Cd1 Mg2 Te3 (Cc, no. 9), gap: HSE06, wavelength: 589, thickness: 30 by r2SCAN with independent particles and HSE06's gap, at 589 nm → refractive index at 589 nm, if that lies below the direct gap 2.58, birefringence at 589 nm, if that lies below the direct gap 0.011